With GGA-PBEsol, we obtain for NbRuRhAl (space group P4mm) a volume of 14.3 Å³ per atom.